Cl6 Pu1 Ti1 Tl1 (C2/c)
functional: r2SCAN+U+rVV10 shifted to the HSE06 gap
theoretical onset above band gap: 0.00 eV
onset of direct absorption at 10 per μm: 1.68 eV
direct absorption at 589 nm: 1.2 per μm
efficiency of an ideal solar cell 0.5 μm thick by direct absorption: 16.1 %

BaSn2S3 (P21/m)
functional: r2SCAN+rVV10 shifted to the HSE06 gap
theoretical onset above band gap: 0.34 eV
onset of direct absorption at 10 per μm: 2.60 eV
direct absorption at 589 nm: 0.37 per μm
efficiency of an ideal solar cell 0.5 μm thick by direct absorption: 16.1 %

Li3Y2USe6 (C2/m)
functional: r2SCAN shifted to the HSE06 gap
theoretical onset above band gap: 0.04 eV
onset of direct absorption at 10 per μm: 1.75 eV
direct absorption at 589 nm: 4.0 per μm
efficiency of an ideal solar cell 0.5 μm thick by direct absorption: 29.5 %

Rb1 S2 Se1 (P1)
functional: r2SCAN+rVV10 shifted to the HSE06 gap
theoretical onset above band gap: 0.02 eV
onset of direct absorption at 10 per μm: 2.15 eV
efficiency of an ideal solar cell 0.5 μm thick by direct absorption: 22.1 %

Cs1 Hg1 S2 Tl1 (P2/c)
functional: r2SCAN+rVV10 shifted to the HSE06 gap
theoretical onset above band gap: 0.38 eV
onset of direct absorption at 10 per μm: 2.97 eV
direct absorption at 589 nm: 0.22 per μm
efficiency of an ideal solar cell 0.5 μm thick by direct absorption: 14.1 %

Sc2S3 (P-3m1)
functional: r2SCAN+rVV10 shifted to the HSE06 gap
theoretical onset above band gap: 0.82 eV
onset of direct absorption at 10 per μm: 3.50 eV
direct absorption at 589 nm: 0.00 per μm
efficiency of an ideal solar cell 0.5 μm thick by direct absorption: 1.5 %

Na3FeO4 (P2/c)
functional: r2SCAN+U shifted to the HSE06 gap
theoretical onset above band gap: 0.10 eV
onset of direct absorption at 10 per μm: 2.75 eV
direct absorption at 589 nm: 0.00 per μm
efficiency of an ideal solar cell 0.5 μm thick by direct absorption: 11.3 %

CsK3ZnBi2 (P63/mmc)
functional: r2SCAN shifted to the HSE06 gap+SOC
theoretical onset above band gap: 0.58 eV
onset of direct absorption at 10 per μm: 1.60 eV
direct absorption at 589 nm: 17 per μm
efficiency of an ideal solar cell 0.5 μm thick by direct absorption: 14.0 %

Mg4 Se6 Sn1 (Cc)
functional: r2SCAN+rVV10 shifted to the HSE06 gap
theoretical onset above band gap: 0.05 eV
onset of direct absorption at 10 per μm: 3.30 eV
direct absorption at 589 nm: 0.00 per μm
efficiency of an ideal solar cell 0.5 μm thick by direct absorption: 8.0 %

Cl4 Cu1 Fr1 (C2/c)
functional: r2SCAN+rVV10 shifted to the HSE06 gap
theoretical onset above band gap: 0.09 eV
onset of direct absorption at 10 per μm: 2.12 eV
efficiency of an ideal solar cell 0.5 μm thick by direct absorption: 24.8 %

Cu2 K2 Se4 U1 (C2/m)
functional: r2SCAN+rVV10 shifted to the HSE06 gap
theoretical onset above band gap: 0.29 eV
onset of direct absorption at 10 per μm: 2.38 eV
direct absorption at 589 nm: 3.0 per μm
efficiency of an ideal solar cell 0.5 μm thick by direct absorption: 20.6 %

Al2CrO5 (C2/c)
functional: r2SCAN+U shifted to the HSE06 gap
theoretical onset above band gap: 0.10 eV
onset of direct absorption at 10 per μm: 2.40 eV
direct absorption at 589 nm: 0.00 per μm
efficiency of an ideal solar cell 0.5 μm thick by direct absorption: 17.0 %

copper silver selenide (Cm)
functional: r2SCAN+rVV10 shifted to the HSE06 gap
theoretical onset above band gap: 0.06 eV
onset of direct absorption at 10 per μm: 2.25 eV
direct absorption at 589 nm: 6.1 per μm
efficiency of an ideal solar cell 0.5 μm thick by direct absorption: 28.7 %

Ga1 H1 Na1 Sb1 (P3m1)
functional: r2SCAN shifted to the HSE06 gap
theoretical onset above band gap: 0.39 eV
direct absorption at 589 nm: 4.1 per μm
efficiency of an ideal solar cell 0.5 μm thick by direct absorption: 19.4 %

NaCuThTe3 (Cmcm)
functional: r2SCAN+rVV10 shifted to the HSE06 gap
theoretical onset above band gap: 0.33 eV
onset of direct absorption at 10 per μm: 2.63 eV
direct absorption at 589 nm: 3.2 per μm
efficiency of an ideal solar cell 0.5 μm thick by direct absorption: 21.8 %

NaLiPaSe3 (P21/m)
functional: r2SCAN+rVV10 shifted to the HSE06 gap
theoretical onset above band gap: 0.05 eV
onset of direct absorption at 10 per μm: 4.04 eV
direct absorption at 589 nm: 0.65 per μm
efficiency of an ideal solar cell 0.5 μm thick by direct absorption: 17.0 %